Simulation summary

compound & symmetry & case & theory & remark & result \\
\hline
Sc$_{3}$Pd$_{12}$Al & P4/mmm & - & r2SCAN & - & G 56.8 GPa; modulus of elasticity in tension 153 GPa; Poisson's ratio (μ) 0.34; density 9.70 g cm⁻³; bulk modulus B 164 GPa; universal anisotropy index (5G_V/G$_{R}$ + K$_{V}$/K$_{R}$ − 6) 1.6 \\
MgSO$_{4}$ & I-4 & (100)-oriented surface, 13.1 Å film & HSE06 & - & surface EA 2.82 eV \\
BaFe(SO4)2 & P-1 & at 300 K & r2SCAN+U & - & 50% thermal conductivity accumulation frequency at 100 nm grain size 63 cm^-1; 90% thermal conductivity accumulation frequency at 100 nm grain size 176 cm^-1 \\
AuI(001) (P4$_{2}$/ncm) on YN(100) (Fm-3m) & - & - & r2SCAN+rVV10 & - & W$_{sep}$ 0.391 J/m2; shortest interfacial contact distance 2.96 Å; dipole-induced potential shift at the interface 0.530 eV \\
Li$_{2}$Sr$_{4}$Cd$_{3}$P$_{6}$ & Cmcm & - & r2SCAN & - & electron density-of-states effective mass 1.2 m_e; conduction band effective density of states N$_{c}$ at room temperature 3.4e+19 cm⁻³; energy difference between the first and second conduction bands 0.00 eV; hole eff. mass 0.55 m_e; density of states effective mass of holes 0.94 m_e; hole effective density of states (Nv) at room temperature 2.3e+19 cm⁻³ \\
YMo4Ge2 & Pnnm & - & PBEsol & - & net magnetization 0.00 μ_B/atom \\
CaLaGaAl & F-43m & - & r2SCAN & - & unscreened Drude plasma energy 4.58 eV; lowest plasmon energy ħω_pl 12.28 eV; percentage of solar radiation absorbed by an opaque slab 39 %; fraction of daylight transmitted by a 10-nm-thick film 14 %; mean ε2 over 800–2500 nm (interband only, no Drude term) 17 \\
PbPtO4 & I41md & - & r2SCAN & without LO-TO splitting & highest-frequency Γ mode without LO–TO splitting 732 cm^-1 \\